- cubic PbCoMn2 [F-43m]: rSCAN volume per atom 15.6 Å³ per atom
- MoSi2-type AlAu2 [I4/mmm], ε_biax = +0.5% in the (001) plane: MACE-MPA-0 (machine-learned potential) (remark: without LO-TO splitting) ω_max(Γ) 173 cm-1
- Ta2O3Cl3 [P4/mmm], gap: G0W0, wavelength: 444, thickness: 500: r2SCAN meta-GGA theoretical E_P at the smallest direct gap 0.00 eV
- hexagonal Cu3Mn2Ge [P63/mmc]: r2SCAN meta-GGA volume per atom 13.4 Å³ per atom
- K2DyTmS4 [P2/m]: r2SCAN+rVV10 (remark: 4f levels left out) energy above hull (E_hull) 1 meV/atom, ρ 4.47 g/cm^3
- ZnVCl4 [P2/m]: r2SCAN+U+rVV10 volume per atom 21.3 Å³ per atom
- tetragonal RhZn2O4 [P4122]: r2SCAN meta-GGA partial DOS of Zn 3d states at E_F per eV and Zn atom 0.027, partial DOS of Rh 4d states at E_F per eV and Rh atom 0.57, partial DOS of O 2p states at E_F per eV and O atom 0.12
- tetragonal GaZnTiHf [I-4m2]: r2SCAN meta-GGA heat of formation -0.37 eV atom⁻¹